Calculated properties

O12Sc6W (space group R-3), small hole polaron; r2SCAN; polaron self-trapping energy: 0.60 eV; height of the level above the top of the valence band: 1.90 eV; structural distortion energy ΔE_dist: 1.30 eV; activation energy for hopping: 0.18 eV
CuAu-ordered AlGaN2, self-trapped electron polaron; r2SCAN (remark: no self-trapped carrier was found); polaron self-trapping energy: 0.00 eV
Bi3InO6 (space group R-3), self-trapped electron polaron; r2SCAN; polaron self-trapping energy: 0.18 eV; Ec − Et: 1.40 eV; structural distortion energy ΔE_dist: 1.22 eV